First-principles data

Crystal	Symmetry	Case	Method	First-shell Rb bond distance (max.) [angstrom]	ΔV/V0 [%]
Rb3K3Hg3Te2Se	#44	under an applied pressure of 4 GPa	DFT (r2SCAN)	4.275	-14.93